DFT results

* BaLaTe4 (space group C2/m): r2SCAN+rVV10 √⟨u_a²⟩ of Te at 298 K 0.127 angstrom, rms displacement of Te along the b axis at 298 K 0.108 angstrom, u_rms of Te along c at 298 K 0.123 angstrom